r2SCAN gives Co₃IrPt₈ in C2/m a unit cell volume (24 atoms) of 344.1 Å³.

PBEsol predicts that α-dimagnesium tricarbide has a unit cell volume (10 atoms) of 124.9 Å³.

WC gives WC-type zirconium monotelluride a unit cell volume (2 atoms) of 47.65 Å³.

MS-PBEl gives Co₂InS₂ in I4/mmm a unit cell volume (10 atoms) of 174.3 Å³.

r2SCAN predicts that Cs₂Ag₂HfSeS₃ in P1 has a unit cell volume (9 atoms) of 271.6 Å³.

MACE-MPA-0 (machine-learned potential) gives CaRuO4 in I41/a a unit cell volume of 326.1 Å³, a number of atoms in the cell of 24 and a volume per atom of 13.59 Å³.

SevenNet-0 (machine-learned potential) predicts that Rb₃SeO₄F in I4/mcm has a unit cell volume (36 atoms) of 735.1 Å³.

MACE-MPA-0 (machine-learned potential) gives CdGdPd₂ in Fm-3m a unit cell volume (Z = 4) of 320.4 Å³.

r2SCAN gives Mg₂ZrIn in P4/mmm a unit cell volume (Z = 1) of 85.68 Å³ and a volume per atom of 21.42 Å³.

r2SCAN+rVV10 gives NbFe₄Au in F-43m a unit cell volume (Z = 4) of 320.4 Å³.

PBEsol gives Ca₂CoAg in P4/mmm a unit cell volume of 85.41 Å³ and a number of formula units Z of 1.

rev-vdW-DF2 predicts that cotunnite-type calcium difluoride has a unit cell volume (Z = 4) of 148.0 Å³.